formula  symmetry  case  theory  theoretical E$_{g}$ [eV]
rhombohedral Rb$_{4}$PaNp$_{3}$S$_{8}$  R-3m  -  HSE06  0.00
trigonal Pb$_{5}$ZnS$_{3}$Te$_{3}$  P3m1  -  PBEsol  0.24
monoclinic MnOF$_{2}$  P2$_{1}$/c  (010) face, 4.9 Å film  PBEsol+DMFT  0.00
orthorhombic PbBF$_{5}$  Pmn2$_{1}$  on the lattice of BaBF5  HSE12  7.37